Formula	Symmetry	Theory	Result
MnNiF₆	R3̄	sX-LDA	cell volume (hexagonal axes, Z = 3) 263.1 Å³
TaV₃O₇	P1	r2SCAN+U	unit cell volume (22 atoms) 238.7 Å³
WPdPt	Cmcm	HSE06	unit cell volume (12 atoms) 178.1 Å³; volume per atom 14.84 Å³
Cu₂TiSnO₆	R3	SevenNet-0 (machine-learned potential)	unit cell volume (hexagonal axes) 339.4 Å³; number of atoms in the cell 30